Computed values

## CePt3Si (P4mm)
r2SCAN meta-GGA results
cell volume: 91.75 Å³
number of formula units Z: 1

## YScIrZn (F-43m)
r2SCAN-L results
cell volume V (16 atoms): 308.3 Å³
volume per atom: 19.27 Å³

## BNH3F3 (R3m)
r2SCAN+rVV10 results
unit cell volume (hexagonal axes, 24 atoms): 204.0 Å³
volume per atom: 8.500 Å³

## TiCoAgAl (P4mm)
MACE-MPA-0 (machine-learned potential) results
unit cell volume: 58.49 Å³
number of formula units Z: 1
volume per atom: 14.62 Å³

## Li3CrH6 (C2/m)
GAM results
unit cell volume (Z = 2): 179.4 Å³

## Ca2Ni2Sn (Immm)
r2SCAN meta-GGA results
cell volume: 206.5 Å³
number of atoms in the cell: 10

## Y2GaSi2 (Immm)
r2SCAN meta-GGA results
unit cell volume: 204.5 Å³
number of atoms in the cell: 10

## Fe3Ir (Fm-3m)
GGA-PBEsol results
unit cell volume (16 atoms): 196.0 Å³

## CaCu5 (P6/mmm)
r2SCAN meta-GGA results
unit cell volume: 88.26 Å³
number of formula units Z: 1

## AcMnGe (I4_1md)
r2SCAN meta-GGA results
unit cell volume (12 atoms): 311.8 Å³

## Sn3SbO4F3 (R3)
GGA-PBEsol results
unit-cell volume (hexagonal axes): 564.7 Å³
number of formula units Z: 3

## TiOSe (P4/nmm)
r2SCAN+rVV10 results
cell volume (Z = 2): 90.78 Å³
volume per atom: 15.13 Å³